First-principles data

SrHg4Ge3 (P4/mmm) was studied in r2SCAN+D3(BJ), where its unit cell volume (8 atoms) equals 191.3 Å³.
Li4Sr4Bi3Sb (I4mm) was studied in HSE12, where its unit cell volume equals 691.2 Å³, its number of atoms in the cell equals 24 and its volume per atom equals 28.80 Å³.
CuAlGeS4 (I-4) was studied in r²SCAN, where its conventional cell volume (Z = 2) equals 285.7 Å³ and its volume per atom equals 20.41 Å³.
MoNi3 (Pmmm) was studied in PET-OMat-S (machine-learned potential), where its volume of the unit cell (4 atoms) equals 47.67 Å³.
Within GGA-PBEsol, CuInSnSe4 (I-4) is found to have a volume of the conventional unit cell (14 atoms) of 359.7 Å³.
Within HSE, In2S3 (Cm) is found to have a unit cell volume of 597.6 Å³, a number of atoms in the cell of 20 and a volume per atom of 29.88 Å³.
CaPdLiZn (R3m) was studied in WC, where its unit cell volume (hexagonal axes, 12 atoms) equals 239.6 Å³.
cubic K3Bi was studied in SCAN, where its volume of the unit cell (16 atoms) equals 621.4 Å³.
Within GGA-PBEsol, TiNbC (R3m) is found to have a volume of the unit cell (hexagonal axes) of 479.6 Å³, a number of atoms in the cell of 36 and a volume per atom of 13.32 Å³.
Within r2SCAN+rVV10, RbIrF6 (R-3m) is found to have a conventional cell volume (hexagonal axes) of 374.5 Å³, a number of atoms in the cell of 24 and a volume per atom of 15.61 Å³.
Within r²SCAN, Ti7Pt6Cu3N3 (Pm-3m) is found to have a unit cell volume of 495.1 Å³ and a number of atoms in the cell of 38.
Within r2SCAN+D3(BJ), InAl3P3N (P3m1) is found to have a conventional cell volume of 150.0 Å³, a number of formula units Z of 1 and a volume per atom of 18.75 Å³.
Fe2Ni3 (C2/m) was studied in r2SCAN+rVV10, where its unit cell volume (10 atoms) equals 109.7 Å³.
Within r²SCAN, Bi3AsSe3 (P2_1/m) is found to have a unit-cell volume of 432.5 Å³ and a number of atoms in the cell of 14.
LiCa2NSe (P4/mmm) was studied in MACE-MPA-0 (machine-learned potential), where its conventional cell volume equals 93.17 Å³ and its number of atoms in the cell equals 5.
HfTi3N4 (Pm-3m) was studied in r²SCAN, where its conventional cell volume equals 80.88 Å³, its number of formula units Z equals 1 and its volume per atom equals 10.11 Å³.